Computed values

r²SCAN gives Na₂AlF₅ in Cmcm a distance to the convex hull of 39 meV per atom, a cohesive energy per atom of 4.71 eV/atom and a mass density of 2.58 g/cm³.